Sc5Si3 on Si(001), with segregated Ge was studied in r2SCAN with HSE06 band edges (remark: this method failed its lab check), where its electron injection barrier equals 0.19 eV and its hole injection barrier equals 0.93 eV.

Within HSE06 + SOC, conduction electrons in CdZnO$_2$ (space group #115) is found to have a (S²σ/τ)_max at T = 300 K of 1.8 ×10¹⁰ W/(m K² s), a (S²σ/τ)_max at T = 600 K of 4.9 ×10¹⁰ W/(m K² s) and a (S²σ/τ)_max at T = 900 K of 8.9 ×10¹⁰ W/(m K² s).